## CdRhTeO6 [P-31c]
HSE06 results
computed minimum direct band gap: 1.70 eV

## KLuGe2O6 [C2/c, monoclinic]
r2SCAN results
E(VB) − E(VB−1): 0.04 eV